First-principles data

* SrCaAgBi (F-43m): PBEsol softest optical mode frequency at q = 0 (negative if unstable) 56.77 cm⁻¹
* monoclinic LaInSe3 (P2_1/m, monoclinic): r²SCAN softest optical mode frequency at q = 0 (negative if unstable) 37.84 cm⁻¹, one-third of the trace of the high-frequency dielectric tensor 7.522, long-wavelength index of refraction (isotropic average) 2.743